DFT results

Within DFT (r2SCAN), a (001) slab of Sc2Sb (space group P4/nmm) (Sc termination above Sb) is found to have an on-site magnetic moment μ of the outermost Sc atoms of 0.20 μ_B.

Within r2SCAN+U, RbFe(SeO3)(SeO4) (space group R-3m) is found to have an energy above the convex hull of 0.0 meV atom⁻¹ and a density of 3.90 g/cm^3.